Computed values

crystal	symmetry	case	functional	remark	E_form (EF at midgap) [eV]
Zn4V2O9	P21	Li on Zn's site, site 2a at 0.26 0.38 0.74, in the growth that favours it most	r2SCAN with HSE06 band edges	-	0.78
YSi3N5	P212121	N vacancy (V_N), site 4a at 0.18 0.7 0.7, in the growth that favours it most	r2SCAN with HSE06 band edges	further charges may be stable	1.26
Ga2AlSb3	I-4m2	Mg on Al's site, in the growth that favours it most	r2SCAN+rVV10 with HSE06 band edges	-	0.31
copper niobium sulfide CuNbS3	Pnma	Eu-on-Cu substitution (Eu_Cu), in the growth that favours it most	r2SCAN with HSE06 band edges	further charges may be stable	0.57
chalcopyrite ZnSiSb2	-	Si antisite on the Zn site (Si_Zn), in the growth that favours it most	r2SCAN+rVV10 with HSE06 band edges	further charges may be stable	2.15
barium magnesium arsenide Ba2MgAs2	Cmc21	Mg antisite on the Ba site (Mg_Ba), site 4a at 0 0.04 0, in the growth that favours it most	r2SCAN+rVV10 with HSE06 band edges	-	0.93
lutetium tungsten oxide Lu2WO6	P2/c	H at an interstitial site (H_i), in the growth that favours it most	r2SCAN with HSE06 band edges	-	0.15
BiSnSbO6	P-31c	Dy on Bi's site, in the growth that favours it most	r2SCAN with HSE06 band edges	-	0.17
calcium copper sulfide CaCu2S2	P-3m1	Cl-on-S substitution (Cl_S), in the growth that favours it most	r2SCAN with HSE06 band edges	further charges may be stable	1.62
clinoenstatite (MgSiO3)	P21/c	Si vacancy, site 4e at 0.46 0.16 0.25, in the growth that favours it most	r2SCAN with HSE06 band edges	further charges may be stable	4.90
3R-LaCuO2	-	Zr-on-La substitution (Zr_La), in the growth that favours it most	r2SCAN with HSE06 band edges	-	1.79
double perovskite Ba2TmNbO6	-	N-on-O substitution (N_O), in the growth that favours it most	r2SCAN with HSE06 band edges	further charges may be stable	1.58
stannite Ag2CdSnS4	-	H at an interstitial site (H_i), in the growth that favours it most	r2SCAN+rVV10 with HSE06 band edges	-	1.03
ordered Mg0.5Hg0.5Te	I-42d	Mg vacancy (V_Mg), in the growth that favours it most	r2SCAN+rVV10 with HSE06 band edges	further charges may be stable	1.10
bismuth rhodium selenide BiRhSe	P213	F-on-Se substitution (F_Se), in the growth that favours it most	r2SCAN with HSE06 band edges	further charges may be stable	1.39
Zr-Au-In compound ZrAuIn	F-43m	H at an interstitial site (H_i), in the growth that favours it most	r2SCAN with HSE06 band edges	-	1.25
ScGa3N4	Cm	Ga on Sc's site, in the growth that favours it most	r2SCAN with HSE06 band edges	Its formation energy is below zero at every Fermi level, so either the crystal takes up this defect in bulk, or a competing phase that would limit it isn't listed	-1.12
magnesium mercury cadmium telluride MgHg2CdTe4	I-42m	Hg antisite on the Cd site (Hg_Cd), in the growth that favours it most	r2SCAN+rVV10 with HSE06 band edges	-	0.01
Cu6SnWS8	F-43m	interstitial S, in the growth that favours it most	r2SCAN with HSE06 band edges	further charges may be stable	1.92
PbB4O7	Pmn21	B vacancy (V_B), site 4b at 0.25 0.82 0.97, in the growth that favours it most	r2SCAN with HSE06 band edges	further charges may be stable	0.53
silver cadmium phosphide Ag2Cd3P10	R3m	H at an interstitial site (H_i), in the growth that favours it most	r2SCAN with HSE06 band edges	-	1.54
hafnium sulfide HfS2	R-3m	Sc-on-Hf substitution (Sc_Hf), in the growth that favours it most	r2SCAN+rVV10 with HSE06 band edges	further charges may be stable	0.48
double perovskite Sr2ScTaO6	P21/c	La-on-Sr substitution (La_Sr), in the growth that favours it most	r2SCAN with HSE06 band edges	further charges may be stable	-1.70
Dy2OS2	Pnma	O vacancy, in the growth that favours it most	r2SCAN with HSE06 band edges	further charges may be stable	-0.30
La2ZnPdO6	P21/c	Pm on La's site, in equilibrium with the phases into which the crystal would decompose	r2SCAN with HSE06 band edges	-	0.12
half-Heusler TbPtSb	-	Tb vacancy (V_Tb), in the growth that favours it most	r2SCAN with HSE06 band edges	-	1.30
Li8N2Se	I41md	Mg on Li's site, site 8b at 0 0.15 0.19, in the growth that favours it most	r2SCAN with HSE06 band edges	further charges may be stable	0.44
CaZn2As2	P-3m1	Ca on Zn's site, in the growth that favours it most	r2SCAN with HSE06 band edges	-	1.11
Cu2In2SeS3	C2	F on S's site, site 4c at 0.25 0.74 0.72, in the growth that favours it most	r2SCAN with HSE06 band edges	further charges may be stable	0.93
CdSbP	C2	Ge-on-P substitution (Ge_P), in the growth that favours it most	r2SCAN+rVV10 with HSE06 band edges	-	0.73
YCuTeS	P21/c	F on S's site, in the growth that favours it most	r2SCAN with HSE06 band edges	-	1.63
strontium gallium nitride Sr3GaN3	P63/m	N antisite on the Ga site (N_Ga), in the growth that favours it most	r2SCAN with HSE06 band edges	-	2.06